cubic Mn15FeAl16 (Fm-3m) by HSE12s → density of states N(E) averaged over approximately EF ± 0.4 eV 0.284 states/eV per atom, spin polarisation in the vicinity of the Fermi level -44.23 %, maximum local spin moment 3.836 μ_B
orthorhombic Cs3TaTe2S2 (Pnma) by r²SCAN+rVV10 → bulk modulus B 15 GPa
Mg2ZnSe2S (Cmc21) by DFT-r2SCAN → shear modulus 21 GPa, Young's modulus (Y) 57 GPa
(111) monoclinic Sr3PdIrO6 surface (C2/c), Sr-terminated, with Sr and 2 O beneath by DFT-r2SCAN → atom-projected moment m of the Ir atoms closest to the surface 0.45 μ_B
orthorhombic Sr2FeScO5 (Cmc21) by r²SCAN+U → distance to the convex hull 49 meV per atom, volumetric mass density 4.91 g cm⁻³
Re2N (P63/mmc), (0001) surface, ending in half a plane of N over Re by DFT-r2SCAN → outward shift δz of outer N atoms with respect to mid-slab -0.32 Å
hexagonal discandium carbide (P63/mmc) by DFT-r2SCAN → ħω_p 2.10 eV, root mean square (RMS) electron velocity on the Fermi surface 2.69 ×10⁵ m/s, figure of merit ρ0λ 30.9 ×10⁻¹⁶ Ω m², minimum plasma frequency 1.49 eV, largest principal plasma frequency 2.35 eV, ρλ product along the best axis 24.3 ×10⁻¹⁶ Ω m²
orthorhombic barium hydroxide iodide (Pnma), vacant I site (Va_I) by r²SCAN+rVV10 with HSE06 band edges → zero-phonon line (ZPL) for hole capture at q = 0 3.84 eV, reorganization energy for hole capture by the q = 0 defect 0.73 eV, mean phonon energy Eph for capture of a hole by the 0 charge state 40 meV, classical energy barrier for hole capture by multiphonon emission at charge 0 3.34 eV, PL peak position for radiative hole capture by the 0 charge state 3.12 eV, emission linewidth at room temperature for hole capture by the 0 charge state 0.50 eV
orthorhombic YNiAl4 (Cmcm) by DFT-r2SCAN → Y-site Vzz 5.24 ×10²¹ V/m², Y-site field-gradient asymmetry parameter 0.05, Ni-site Vzz -1.89 ×10²¹ V/m², Ni-site field-gradient asymmetry parameter 0.96, magnitude of the Ni quadrupole coupling constant 7.40 MHz, highest NQR transition frequency for Ni 4.23 MHz
monoclinic Ca2C2H (C2/c) by DFT-r2SCAN → width of the energy range where the principal components of Re ε differ in sign 0.00 eV, interband ε2 averaged over 800–2500 nm 7.5
trigonal YIn2S3 (P-3m1) by PET-OMat-S (machine-learned potential) (remark: without LO-TO splitting) → ω_max(Γ) 257 cm-1
Al2TiO5 (Pnnm) by DFT-PBEsol (remark: doubtful) → mh* (harmonic average over directions) 3.899 m0
triclinic nickel(II) hexafluoroantimonate (P-1) by r²SCAN+U+rVV10 → shear modulus 21.5 GPa, Young's modulus (Y) 52.2 GPa, Poisson's ratio (μ) 0.21, volumetric mass density 4.66 g cm⁻³, bulk modulus of elasticity 29.2 GPa, AU 0.45
monoclinic ScCo2Si3 (C2/m) by DFT-r2SCAN → minimum Co–Si interatomic distance 2.20 Å, minimum Sc–Si interatomic distance 2.76 Å, minimum Sc–Co interatomic distance 2.81 Å
CaAg2V4O12 (P4/nbm) by DFT-r2SCAN (remark: without LO-TO splitting) → ω_max(Γ) 941 cm-1
TaO2 (I41/a) by DFT-r2SCAN → strongest IR peak position 587 cm-1, IR intensity of the most intense mode 1362 km/mol, sum of IR intensities 3743 km/mol, maximum polar-mode LO frequency ωLO 774 cm-1